Calculated properties

AuAg4Pd4 [No. 139] by r2SCAN → ε″ (interband, 0.5 eV) 41, ε″ (interband, 0.75 eV) 25, ε″ (interband, 1 eV) 21, ε″ (interband, 1.25 eV) 22, ε″ (interband, 1.5 eV) 20, ε″ (interband, 2 eV) 17
Rh2GeSb [No. 31] by r2SCAN → ε″ (interband, 0.5 eV) 3.1, ε″ (interband, 0.75 eV) 9.0, ε″ (interband, 1 eV) 16, ε″ (interband, 1.25 eV) 19, ε″ (interband, 1.5 eV) 20, ε″ (interband, 2 eV) 24
RuCaP [No. 129] by r2SCAN → ε″ (interband, 3 eV) 11, ε″ (interband, 5 eV) 7.8
ZnNiCoFe [No. 216] by r2SCAN → ε″ (interband, 0.5 eV) 1.2, ε″ (interband, 0.75 eV) 2.2, ε″ (interband, 1 eV) 9.2, ε″ (interband, 1.25 eV) 19, ε″ (interband, 1.5 eV) 26, ε″ (interband, 2 eV) 21